Within r2SCANh, BeO$_{5}$TaY in C2/c is found to have a magnetic moment per formula unit of 0.00 μB.